Simulation summary

CuVWO6 [R3, #146] / r2SCAN+U / theoretical band gap Eg: 1.33 eV
ordered La3GeTe0.5Se1.5 [C2/m, #12] / r2SCAN+rVV10 / elastic stiffness constant C11: 147 GPa / elastic stiffness constant C12: 22.5 GPa / elastic stiffness constant C13: 26.0 GPa / elastic stiffness constant C22: 115 GPa / elastic stiffness constant C23: 62.3 GPa / elastic stiffness constant C33: 107 GPa
GdZnTl [P63/mmc, #194] / r2SCAN meta-GGA / mean net atomic charge of Gd from Bader analysis: 1.42 e / mean net atomic charge of Zn from Bader analysis: -0.31 e / mean net atomic charge of Tl from Bader analysis: -1.11 e
Cs2AgGaCl6 [Fm-3m] / r2SCAN+rVV10 / per-atom electron population of the occupied Ga(4p) states: 1.5 / per-atom electron population of the occupied Cl(3p) states: 5.6 / VBM-referenced center of mass of the occupied Cl 3p partial DOS: -2.08 eV